Computed values

Crystal	Symmetry	Theory	Result
D023 Cu3Zn	I4/mmm	DFT-r2SCAN	field gradient Vzz (Zn) 0.01 ×10²¹ V/m²
hexagonal Lu5Pt3	P63/mcm, #193	DFT-r2SCAN	interband ε2 (3 eV) 8.2; interband ε2 (5 eV) 7.6
triclinic C13H12N2O	P-1, #2	r2SCAN+rVV10	electron density of states mass 5.4 m_e; effective density of conduction states at 300 K 3.2e+20 per cm³; distance to the next conduction band 0.06 eV; hole mass 20 m_e; hole density of states mass 11 m_e; effective density of valence states at 300 K 9.7e+20 per cm³
tetragonal Ti8N5	P-4m2, #115	DFT-r2SCAN	formation energy -1.6 eV per atom